DFT results

## ScGaN2 (Pmc21)
hybrid DFT (HSE06) results
energy of formation: -1.12 eV per atom